DFT results

SrCaBi6 [P4/mmm] | r2SCAN+rVV10 | elastic constant (C11): 56.0 GPa | elastic constant (C12): 47.4 GPa | elastic constant (C13): 45.4 GPa | elastic constant (C33): 57.8 GPa | elastic constant (C44): 19.0 GPa | elastic constant (C66): 18.7 GPa
vlodavetsite (Ca2Al(SO4)2ClF2·4H2O), hole carriers | r2SCAN + spin-orbit coupling (remark: The holes are so heavy that they may hop rather than move in bands, which the calculation assumes) | Seebeck coefficient at 300 K (doping 1e+18 per cm³): 761 μV/K | Seebeck coefficient at 300 K (doping 1e+19 per cm³): 562 μV/K | Seebeck coefficient at 300 K (doping 1e+20 per cm³): 364 μV/K | Seebeck coefficient at 300 K (doping 1e+21 per cm³): 167 μV/K
TiN(100) with a WTe2(001) overlayer | r2SCAN+rVV10 | work of separation: 0.814 J/m² | shortest distance across: 2.88 Å | contact potential: 1.78 eV
CdUO8Te2 [C2/m] | r2SCAN+rVV10 | electron density of states mass: 35 m_e | effective density of conduction states at 300 K: 5.2e+21 per cm³ | distance to the next conduction band: 0.16 eV | hole mass: 1.7 m_e | hole mass within layers: 2.7 m_e | hole density of states mass: 1.8 m_e
La2ZrRh4Sb3 [P-4m2] | DFT-r2SCAN | field gradient Vzz (La): 4.65 ×10²¹ V/m² | field gradient's asymmetry (La): 0.50 | quadrupole coupling size (La): 23.2 MHz | highest NQR line (La): 4.84 MHz | field gradient Vzz (Zr): 8.05 ×10²¹ V/m² | field gradient's asymmetry (Zr): 0.00
Tc2SeS3 [P-1] | r2SCAN+rVV10 | electron mass within layers: 1.2 m_e | electron density of states mass: 2.9 m_e | effective density of conduction states at 300 K: 1.2e+20 per cm³ | distance to the next conduction band: 0.25 eV | hole mass: 1.2 m_e | hole mass within layers: 1.3 m_e
HoCo2B2 [I4/mmm] | DFT-r2SCAN | interband ε2 (0.5 eV): 19 | interband ε2 (0.75 eV): 20 | interband ε2 (1 eV): 31 | interband ε2 (1.25 eV): 24 | interband ε2 (1.5 eV): 17 | interband ε2 (2 eV): 17
ZrHfZn4 [F-43m] | WC | density of states within about 0.2 eV of the Fermi level: 1.211 states/eV per atom
Pm-3m ScRh3(111) on P4/mmm FePt(101) | r2SCAN+rVV10 | work of separation: 4.35 J/m² | shortest distance across: 2.58 Å | contact potential: -0.437 eV
MnPt [P4/mmm], (101) surface, ending in MnPt over MnPt | DFT-r2SCAN | tensile surface stress averaged over directions: 2.2 N/m
Tl4AtBr3 [Cmmm] | r2SCAN+rVV10 | energy above hull: 39 meV/atom | density: 6.93 g/cm³ | formation energy with spin-orbit coupling: -0.725 eV/atom
PtSbAs [P213] | DFT-r2SCAN | shear modulus: 82 GPa | Young's modulus: 204 GPa